crystal  space group  functional  result
CuMgO2  I41/amd, tetragonal  r²SCAN  energy above the convex hull 67 meV per atom; energy of cohesion 4.63 eV per atom; density 5.22 g/cm3
langasite-type Ca3Ga3NbSi2O14  -  r²SCAN  refractive index n⊥ for polarisation normal to c 1.803; refractive index for polarisation parallel to the c-axis 1.889
Sr2Zn4GaSnGe2  Amm2, orthorhombic  r2SCAN+SOC  volume per atom 21 Å³ per atom
BaNb4O6  P4/mmm, tetragonal  r²SCAN  net magnetic moment μ 0.0 μB per atom